Calculations on triclinic Mn3Pd6Zn in P-1 with DFT-r2SCAN yield an energy above hull of 23 meV/atom, a cohesive energy of 4.07 eV/atom, a states at Fermi level of 0.33 per eV per atom, an unenhanced Sommerfeld coefficient of 7.7 mJ/(mol K²) and a density of 9.82 g/cm³.
With DFT-r2SCAN, we obtain for tetragonal CrFe2Pt9 in P4/mmm an energy above hull of 0.0 meV/atom, a cohesive energy of 5.64 eV/atom, a states at Fermi level of 0.94 per eV per atom, an unenhanced Sommerfeld coefficient of 26.5 mJ/(mol K²), a density of 18.05 g/cm³ and a formation energy with spin-orbit coupling of -0.295 eV/atom.